At the r²SCAN level, Sc3AsS2 [Immm, orthorhombic] shows a superconducting critical temperature Tc at μ* = 0.10 of 1.3 K and a superconducting critical temperature Tc at μ* = 0.16 of 0.23 K.
At the r²SCAN level, D03 Ta3W [Fm-3m, cubic] shows a superconducting critical temperature Tc at μ* = 0.10 of 4.4 K and a superconducting critical temperature Tc at μ* = 0.16 of 2.1 K.
According to PBEsol+SOC, SrAuSi3 [I4mm, tetragonal] has a superconducting critical temperature Tc at μ* = 0.10 of 1.2 K and a superconducting critical temperature Tc at μ* = 0.16 of 0.21 K.
According to r²SCAN, La3Ni4Si4 [Immm, orthorhombic] has a superconducting critical temperature Tc at μ* = 0.10 of 3.6 K and a superconducting critical temperature Tc at μ* = 0.16 of 1.6 K.
According to r²SCAN, Sc4Ru7Ge6 [Im-3m, cubic] has a superconducting critical temperature Tc at μ* = 0.10 of 0.47 K and a superconducting critical temperature Tc at μ* = 0.16 of 0.00 K.
According to r²SCAN, LaCuGa3 [I4mm, tetragonal] has a superconducting critical temperature Tc at μ* = 0.10 of 0.60 K and a superconducting critical temperature Tc at μ* = 0.16 of 0.00 K.
According to r²SCAN, Mg2AgAu4Zn [P4/mmm, tetragonal] has a superconducting critical temperature Tc at μ* = 0.10 of 0.24 K and a superconducting critical temperature Tc at μ* = 0.16 of 0.00 K.
According to r²SCAN, trigonal BaSi2 has a superconducting critical temperature Tc at μ* = 0.10 of 0.38 K and a superconducting critical temperature Tc at μ* = 0.16 of 0.00 K.